- Y6MgIn (P4/mmm): r2SCAN width of the energy range where the principal components of Re ε differ in sign 0.00 eV, mean ε2 over 800–2500 nm (interband only, no Drude term) 35
- ScMoGa (Imma, orthorhombic): r2SCAN E_form -0.38 eV/atom
- Ba4Nb2O9 (P63/m, hexagonal): r2SCAN G 33.5 GPa, Young's modulus 88.2 GPa, Poisson's ratio 0.32, crystal density 5.49 g/cm³, B 79.7 GPa, universal elastic anisotropy (AU) 0.09
- CaY2Se4 (P2/m): r2SCAN+rVV10 C44 29.7 GPa, C55 35.4 GPa, C66 35.5 GPa, C15 -14.1 GPa, C25 7.5 GPa, C35 -3.5 GPa